First-principles data

crystal  space group  case  theory  remark  result
Ba2CaIn2As4  C2/m  -  r2SCAN + SOC  The undoped crystal's own electrons and holes change the coefficient by 10 μV/K or more up to 10¹⁹ per cm³ at 600 K and up to 10¹⁹ at 900 K, and the second set's often at heavier doping and lower temperature too. Those values, of which some even have their sign reversed, hang on the gap, and on giving electrons and holes the same relaxation time. r2SCAN usually makes a gap too narrow. HSE06 gives these bands a gap of 0.76 eV  undoped thermopower S at 300 K with relaxation time inversely proportional to the DOS -774 μV K⁻¹; undoped thermopower S at 600 K with relaxation time inversely proportional to the DOS -389 μV K⁻¹; undoped thermopower S at 900 K with relaxation time inversely proportional to the DOS -261 μV K⁻¹
tetragonal BaCdPF  P4/nmm  -  r2SCAN + SOC  -  electrical conductivity per relaxation time σ/τ of the undoped material at 900 K 0.0013 ×10¹⁸ per Ω m s
PbCl2-type BaF2  -  -  DFT-r2SCAN  -  cv at 298 K 0.397 J/(g K)
hexagonal YCo3GeB  P6/mmm  -  DFT-r2SCAN  -  electric field gradient Vzz at Co -1.07 ×10²¹ V/m²; EFG asymmetry (Co) 0.06; Co quadrupolar coupling magnitude 10.9 MHz; highest Co NQR frequency 2.34 MHz; electric field gradient Vzz at Ge -10.3 ×10²¹ V/m²; EFG asymmetry (Ge) 0.00
I41/amd Sn(100) on P63/mmc TaS2(0001), fit 2  -  -  r2SCAN+rVV10  -  work of separation per unit area 0.870 J/m²; minimum interfacial distance 2.74 angstrom; ΔΦ (Sn relative to TaS2) -1.87 eV
VMoC  Pca21  -  DFT-r2SCAN  -  net magnetic moment μ 0.00 μB per atom
Ag3In(AsO4)2  C2/m  electrons  HSE06 + SOC  -  (PF/τ)_max (300 K) 2.3 ×10¹⁰ W/(m K² s); (PF/τ)_max (600 K) 6.5 ×10¹⁰ W/(m K² s); (PF/τ)_max (900 K) 12 ×10¹⁰ W/(m K² s)
orthorhombic La4Se3SF4  Fmm2  -  DFT-PBEsol  -  E_form -3.02 eV atom⁻¹
tetragonal Ir2CrAl  I4/mmm  -  DFT-r2SCAN  -  electric field gradient Vzz at Cr -0.91 ×10²¹ V/m²; EFG asymmetry (Cr) 0.68; Cr quadrupolar coupling magnitude 3.31 MHz; highest Cr NQR frequency 1.78 MHz; electric field gradient Vzz at Al -0.14 ×10²¹ V/m²; EFG asymmetry (Al) 0.46
tetragonal BaPbTiNbO6  I4/mmm  at 4.5 GPa  PBEsol+DMFT  -  largest paramagnetic-state d-shell local moment at long times 0.153 μ_B; instantaneous d-shell moment (maximum over sites) 1.454 μ_B; ratio of the quasiparticle effective mass to the band mass 1.211
trigonal ordered Ta0.5Nb0.5S1.75Se0.25  P3m1  -  r2SCAN+rVV10  -  wavenumber of the lowest-lying optical phonon at the Brillouin zone centre (negative if imaginary) 19.25 cm⁻¹
LaMg2GaO5  Pmc21  -  DFT-r2SCAN  -  net magnetic moment μ 0.00 μB per atom
monoclinic CaZr(PO4)2  C2/m  -  DFT-r2SCAN  -  Zr quadrupolar coupling magnitude 39.9 MHz; highest Zr NQR frequency 11.6 MHz; electric field gradient Vzz at P -3.37 ×10²¹ V/m²; EFG asymmetry (P) 0.06
trigonal V2C  P-3m1  -  DFT-r2SCAN  without LO-TO splitting  ω_max(Γ) 684 cm⁻¹
monoclinic C15H8ClN2O3Re  C2/m  -  r2SCAN+rVV10  -  volume per atom 11.2 Å3/atom
monoclinic Ag2MgMnO4  P2/m  -  r2SCAN+U  -  elastic stiffness constant C44 13.8 GPa; elastic stiffness constant C55 15.2 GPa; elastic stiffness constant C66 79.1 GPa; elastic stiffness constant C15 0.1 GPa; elastic stiffness constant C25 -1.4 GPa; elastic stiffness constant C35 -4.8 GPa
trigonal Cu2GeSe3  P31m  -  DFT-r2SCAN  -  reflectance at a wavelength of 450 nm 30 %; reflectance at a wavelength of 550 nm 32 %; reflectance at a wavelength of 633 nm 27 %; reflectance at a wavelength of 650 nm 29 %
DyCoO3  Pnma  at 600 K  r2SCAN+U  -  κL along a 4.9 W/mK; b-direction phonon thermal conductivity kph 4.8 W/mK; κ_lat (c axis) 4.7 W/mK
tetragonal ScRh3  I4/mmm  -  DFT-r2SCAN  -  number of electrons in occupied 3d states per Sc atom 1.8; occupied Sc 3d band center relative to the Fermi level -2.58 eV; number of electrons in occupied 4d states per Rh atom 8.3; occupied Rh 4d band center relative to the Fermi level -2.56 eV
orthorhombic Gd3LuV4O16  C222  Mössbauer hyperfine parameters of 155Gd  DFT-r2SCAN  -  average Mössbauer isomer shift (IS) referenced to a source in a matrix of SmPd3 0.59 mm/s
monoclinic Fe3B7O14  Cc  at 600 K  r2SCAN+U  -  lattice contribution to the thermal conductivity 5.8 W/mK; isotopically pure lattice thermal conductivity 5.8 W/mK; lattice thermal conductivity at a grain size of 100 nm 4.1 W/mK; lattice component of thermal diffusivity 1.6 mm²/s; volumetric heat capacity at constant volume 3.66 MJ/(m³ K); anharmonic phonon linewidth as a percentage of phonon frequency (weighted by heat capacity) 1.7
trigonal Sc2O2Se  P-3m1  -  AM05  -  volume per atom 14.1 Å3/atom
triclinic Zn2V3O8  P1  -  r2SCAN+U and HSE06  -  total (electronic + ionic) dielectric constant 24.1
KIn6  Pm-3m  -  N12  -  volume per atom 47.3 Å3/atom